First-principles data

[r²SCAN+rVV10] Tl4Nd3TmS8 in R-3m: volume per atom = 27.0 Å³/atom
[r²SCAN] PtAu2Zn4 in Cmmm: second-order elastic constant C11 = 145 GPa, second-order elastic constant C12 = 123 GPa, second-order elastic constant C13 = 111 GPa, second-order elastic constant C22 = 207 GPa, second-order elastic constant C23 = 83.7 GPa, second-order elastic constant C33 = 172 GPa
[r²SCAN] ZrCoPd2 in P42/mmc: magnetization M = 0.41 μ_B/atom
[HSE] Ta2AgGa5 in P4/mmm: volume per atom = 16.3 Å³/atom
[r²SCAN+U] ThVO3 in Pnma: formation energy per atom = -3.34 eV/atom
[r²SCAN] Pr(HF)(BF4)2F in P21/m, (10-1)-oriented surface, terminated by F (out of 4 F), with F (out of F2B), H, FB (out of F2B), 3 F (out of 4 F) and FB beneath (remark: 4f levels left out): calculated surface band gap = 7.03 eV
[HSE06 + spin-orbit coupling] SrAl2O(BO3)2 in R-3c, electrons: S at carrier concentration 1e+18 cm⁻³ and T = 600 K = -501 uV/K, S at carrier concentration 1e+19 cm⁻³ and T = 600 K = -305 uV/K, S at carrier concentration 1e+20 cm⁻³ and T = 600 K = -127 uV/K
[r²SCAN+rVV10] C24H40N2O12 in P-1: formation energy per atom = -0.42 eV/atom
[r²SCAN+U] MgCoMnF6 in P42nm: bulk elastic modulus = 105 GPa
[r²SCAN] TiNb3B8 in P6/mmm, (10-11)-oriented surface: workfunction = 4.15 eV
[r²SCAN] BaCu(SeO3)2 in Pmn21, (100)-oriented surface, Se-terminated, with O beneath, from the bulk band edges: surface electron affinity χ = 3.83 eV
[r²SCAN] magnesium pyrosulfate in P-1, point defect v_S^{0}, 2i site at (0.0, 0.64, 0.27), S-rich conditions: change in net magnetisation = 0.0 μ_B
[r²SCAN+rVV10] UHICl in R3m: largest local spin moment inside an integration sphere = 2.33 μ_B
[HSE06 + spin-orbit coupling] cubic ruthenium ditelluride, n-type carriers: maximum power factor divided by relaxation time at 300 K = 2.2 ×10¹⁰ W/(m K² s), maximum power factor divided by relaxation time at 600 K = 5.9 ×10¹⁰ W/(m K² s), maximum power factor divided by relaxation time at 900 K = 10 ×10¹⁰ W/(m K² s)
[HSE] MoWGe4 in Cmmm, at 6 GPa: electronic DOS in a window of about ±0.2 eV centered on the Fermi energy = 0.074 states/eV per atom
[PBEsol+DMFT] ZrW2CrMo2N6 in P312: max. long-lived d moment (PM state) = 0.567 μ_B, maximum instantaneous local moment of a d shell = 1.917 μ_B, quasiparticle mass enhancement 1/Z = 1.245